At the r²SCAN level, DyMgSn (I4/mmm) shows an electron-phonon coupling strength of 0.21, a percentage of the electron-phonon coupling constant λ from the three lowest branches of 19 %, a superconducting transition temperature neglecting 4f magnetic moments of 0.00 K, an anisotropic-gap critical temperature with the 4f electrons treated as non-magnetic of 0.00 K, a γ (with electron-phonon mass enhancement) of 3.0 mJ/(K² mol of formula units) and a N_↑(E<sub>F</sub>) + N_↓(E<sub>F</sub>) of 0.35 per eV per atom.
At the PBEsol + SOC level, WSi (P4/nmm) shows an electron-phonon coupling strength of 0.15, a percentage of the electron-phonon coupling constant λ from the three lowest branches of 33 %, a T<sub>c</sub> of 0.00 K, a superconducting Tc from anisotropic theory of 0.00 K, a γ (with electron-phonon mass enhancement) of 0.95 mJ/(K² mol of formula units) and a N_↑(E<sub>F</sub>) + N_↓(E<sub>F</sub>) of 0.17 per eV per atom.
According to r²SCAN, ZrRhIn<sub>5</sub> (P4/mmm) has an electron-phonon coupling strength of 0.44, a percentage of the electron-phonon coupling constant λ from the three lowest branches of 20 %, a T<sub>c</sub> of 0.39 K, a superconducting Tc from anisotropic theory of 0.70 K, a critical temperature T<sub>c</sub> estimated with McMillan's equation of 0.44 K and an Allen–Dynes T<sub>c</sub> of 0.45 K.
According to r²SCAN, CrB-type ScSi (Cmcm) has an electron-phonon coupling strength of 0.24, a percentage of the electron-phonon coupling constant λ from the three lowest branches of 33 %, a T<sub>c</sub> of 0.00 K, a superconducting Tc from anisotropic theory of 0.00 K, a γ (with electron-phonon mass enhancement) of 2.9 mJ/(K² mol of formula units) and a N_↑(E<sub>F</sub>) + N_↓(E<sub>F</sub>) of 0.49 per eV per atom.
According to r²SCAN, Ba<sub>5</sub>Al<sub>5</sub>Sn (P-6m2) has an electron-phonon coupling strength of 0.31, a percentage of the electron-phonon coupling constant λ from the three lowest branches of 17 %, a T<sub>c</sub> of 0.00 K, a superconducting Tc from anisotropic theory of 0.00 K, a γ (with electron-phonon mass enhancement) of 8.1 mJ/(K² mol of formula units) and a N_↑(E<sub>F</sub>) + N_↓(E<sub>F</sub>) of 0.24 per eV per atom.
At the r²SCAN level, FeAl<sub>6</sub> (Cmcm) shows an electron-phonon coupling strength of 0.45, a percentage of the electron-phonon coupling constant λ from the three lowest branches of 21 %, a T<sub>c</sub> of 0.84 K, a superconducting Tc from anisotropic theory of 0.91 K, a critical temperature T<sub>c</sub> estimated with McMillan's equation of 1.0 K and an Allen–Dynes T<sub>c</sub> of 1.1 K.
In the lab, Th (Fm-3m) shows a superconducting temperature of 1.368 K (A1). According to r²SCAN, Th (Fm-3m) has an electron-phonon coupling strength of 0.62, a T<sub>c</sub> of 1.6 K, a superconducting Tc from anisotropic theory of 1.7 K, a critical temperature T<sub>c</sub> estimated with McMillan's equation of 1.8 K, an Allen–Dynes T<sub>c</sub> of 1.8 K and a Δ<sub>SC</sub> of 0.25 meV.
According to r²SCAN, Sr<sub>3</sub>Ir<sub>4</sub>Sn<sub>4</sub> (I-43m) has an electron-phonon coupling strength of 0.64, a percentage of the electron-phonon coupling constant λ from the three lowest branches of 15 %, a T<sub>c</sub> of 2.4 K, a superconducting Tc from anisotropic theory of 2.5 K, a critical temperature T<sub>c</sub> estimated with McMillan's equation of 2.7 K and an Allen–Dynes T<sub>c</sub> of 2.8 K.
According to r²SCAN, Zr2InN (R-3m) has an electron-phonon coupling strength of 0.45, a percentage of the electron-phonon coupling constant λ from the three lowest branches of 27 %, a T<sub>c</sub> of 0.86 K, a superconducting Tc from anisotropic theory of 0.92 K, a critical temperature T<sub>c</sub> estimated with McMillan's equation of 1.0 K and an Allen–Dynes T<sub>c</sub> of 1.0 K.
At the r²SCAN level, LaNiP (P6<sub>3</sub>/mmc) shows an electron-phonon coupling strength of 0.33, a percentage of the electron-phonon coupling constant λ from the three lowest branches of 17 %, a T<sub>c</sub> of 0.00 K, a superconducting Tc from anisotropic theory of 0.00 K, a γ (with electron-phonon mass enhancement) of 4.7 mJ/(K² mol of formula units) and a N_↑(E<sub>F</sub>) + N_↓(E<sub>F</sub>) of 0.50 per eV per atom.
At the r²SCAN level, LaAuIn (P-62m) shows an electron-phonon coupling strength of 0.27, a percentage of the electron-phonon coupling constant λ from the three lowest branches of 28 %, a T<sub>c</sub> of 0.00 K, a superconducting Tc from anisotropic theory of 0.00 K, a γ (with electron-phonon mass enhancement) of 3.8 mJ/(K² mol of formula units) and a N_↑(E<sub>F</sub>) + N_↓(E<sub>F</sub>) of 0.43 per eV per atom.
According to r²SCAN, NbMo<sub>7</sub> (P4/mmm) has an electron-phonon coupling strength of 0.27, a percentage of the electron-phonon coupling constant λ from the three lowest branches of 11 %, a T<sub>c</sub> of 0.00 K, a superconducting Tc from anisotropic theory of 0.00 K, a γ (with electron-phonon mass enhancement) of 10 mJ/(K² mol of formula units) and a N_↑(E<sub>F</sub>) + N_↓(E<sub>F</sub>) of 0.43 per eV per atom.
At the r²SCAN level, Pt<sub>2</sub>Te (P6<sub>3</sub>/mmc) shows an electron-phonon coupling strength of 0.48, a percentage of the electron-phonon coupling constant λ from the three lowest branches of 33 %, a T<sub>c</sub> of 0.62 K, a superconducting Tc from anisotropic theory of 0.78 K, a critical temperature T<sub>c</sub> estimated with McMillan's equation of 0.71 K and an Allen–Dynes T<sub>c</sub> of 0.72 K.
According to r²SCAN, TiTa<sub>5</sub>Ir<sub>2</sub> (P-4m2) has an electron-phonon coupling strength of 0.35, a percentage of the electron-phonon coupling constant λ from the three lowest branches of 12 %, a T<sub>c</sub> of 0.11 K, a superconducting Tc from anisotropic theory of 0.15 K, a critical temperature T<sub>c</sub> estimated with McMillan's equation of 0.13 K and an Allen–Dynes T<sub>c</sub> of 0.13 K.
At the r²SCAN level, Sc4Rh7Ge6 (Im-3m) shows an electron-phonon coupling strength of 0.31, a percentage of the electron-phonon coupling constant λ from the three lowest branches of 7 %, a T<sub>c</sub> of 0.00 K, a superconducting Tc from anisotropic theory of 0.00 K, a γ (with electron-phonon mass enhancement) of 25 mJ/(K² mol of formula units) and a N_↑(E<sub>F</sub>) + N_↓(E<sub>F</sub>) of 0.48 per eV per atom.
At the PBEsol + SOC level, WN (Cm) shows an electron-phonon coupling strength of 0.14, a percentage of the electron-phonon coupling constant λ from the three lowest branches of 42 %, a T<sub>c</sub> of 0.00 K, a superconducting Tc from anisotropic theory of 0.00 K, a γ (with electron-phonon mass enhancement) of 0.61 mJ/(K² mol of formula units) and a N_↑(E<sub>F</sub>) + N_↓(E<sub>F</sub>) of 0.11 per eV per atom.
According to PBEsol + SOC, Ag3BiSe4 (I-42m) has an electron-phonon coupling strength of 0.60, a percentage of the electron-phonon coupling constant λ from the three lowest branches of 33 %, a T<sub>c</sub> of 0.84 K, a superconducting Tc from anisotropic theory of 0.88 K, a critical temperature T<sub>c</sub> estimated with McMillan's equation of 1.0 K and an Allen–Dynes T<sub>c</sub> of 1.0 K.
At the PBEsol + SOC level, Cu3Au-type VIr<sub>3</sub> shows an electron-phonon coupling strength of 0.28, a percentage of the electron-phonon coupling constant λ from the three lowest branches of 21 %, a T<sub>c</sub> of 0.00 K, a superconducting Tc from anisotropic theory of 0.00 K, a γ (with electron-phonon mass enhancement) of 6.1 mJ/(K² mol of formula units) and a N_↑(E<sub>F</sub>) + N_↓(E<sub>F</sub>) of 0.50 per eV per atom.
At the r²SCAN level, ScTe4 (P4/mcc) shows an electron-phonon coupling strength of 0.64, a percentage of the electron-phonon coupling constant λ from the three lowest branches of 21 %, a T<sub>c</sub> of 2.0 K, a superconducting Tc from anisotropic theory of 2.1 K, a critical temperature T<sub>c</sub> estimated with McMillan's equation of 2.3 K and an Allen–Dynes T<sub>c</sub> of 2.3 K.
According to PBEsol + SOC, YPt<sub>5</sub>Sb (P4/mmm) has an electron-phonon coupling strength of 0.09, a percentage of the electron-phonon coupling constant λ from the three lowest branches of 47 %, a T<sub>c</sub> of 0.00 K, a superconducting Tc from anisotropic theory of 0.00 K, a γ (with electron-phonon mass enhancement) of 2.0 mJ/(K² mol of formula units) and a N_↑(E<sub>F</sub>) + N_↓(E<sub>F</sub>) of 0.11 per eV per atom.
At the r²SCAN level, La<sub>2</sub>GaP (Cmcm) shows an electron-phonon coupling strength of 0.34, a percentage of the electron-phonon coupling constant λ from the three lowest branches of 31 %, a T<sub>c</sub> of 0.00 K, a superconducting Tc from anisotropic theory of 0.20 K, a γ (with electron-phonon mass enhancement) of 5.9 mJ/(K² mol of formula units) and a N_↑(E<sub>F</sub>) + N_↓(E<sub>F</sub>) of 0.47 per eV per atom.